Calculated properties

C6H16N4O6 [P21/c] / r²SCAN+rVV10 / shortest H–N distance: 1.04 Å / shortest C–H distance: 1.09 Å / shortest O–N distance: 1.24 Å
interface between amorphous HfO2 and Ge(001) / r²SCAN with dielectric-dependent hybrid r²SCAN band edges (remark: a learned potential made the glass; this method failed its lab check) / valence band offset (hole barrier): 3.46 eV / Ec(HfO2) − Ev(Ge): 2.83 eV [experimental value: the interface of Ge with HfO2: valence band offset 3 eV (Ge's edge is the higher, film, oxide grown by MOCVD, internal photoemission)]
RuGd2LiO6 [P21/c], 155Gd Mössbauer resonance / r2SCAN / Gd IS (vs. SmPd3 source): 0.55 mm/s / Gd quadrupole interaction eQV_zz: -6.07 mm/s / electric field gradient Vzz at Gd: -13.8 ×10²¹ V/m² / η of the EFG at Gd: 0.40
Fe3Ba9N10 [P63/m] / r2SCAN / magnetization M: 0.00 μB/atom
molybdenum(VI) oxide-II, O-site S (S_{O}), site 2e at 0.6 0.25 0.18 / r²SCAN+rVV10 with HSE06 band edges / photoluminescence linewidth at 300 K for recombination of a conduction-band electron with the defect in charge state +4: 0.28 eV
MnMg30YO32 [P4/mmm] / HSE06 / max abs(m) in Mn atomic spheres: 3.66 μB
BaSrI2Br2 [Pmn21] / PBEsol / hole effective mass mh* harmonically averaged over directions: 0.786 m_0 / VRH shear modulus G: 13.52 GPa / modulus of elasticity (Hill average): 35.33 GPa / max. Γ phonon freq. (computed cell): 130.6 cm⁻¹ / excess enthalpy over a mechanical mixture of Pnma BaIBr and Pnma SrIBr: 4.906 meV/atom / Poisson's ratio (Hill): 0.306
AlInZn2Y4 [R-3m] / r2SCAN / elastic modulus c11: 132 GPa / elastic modulus c12: 37.5 GPa / elastic modulus c13: 26.9 GPa / elastic modulus c33: 141 GPa / elastic modulus c44: 35.0 GPa / elastic modulus c14: -17.2 GPa